Computed values

formula, symmetry, functional, S(298.15 K) [J/(mol K)]
BaCd2P2, "P-3m1, #164", GGA-PBEsol, 187.50
CaMgGe2O6, "R-3, #148", PET-OMAD-S (machine-learned potential), 161.4
Al2GaN3, "I4/mmm, #139", PET-OMAD-S (machine-learned potential), 81.06
BAlP2, "P-4m2, #115", GGA-PBEsol, 65.40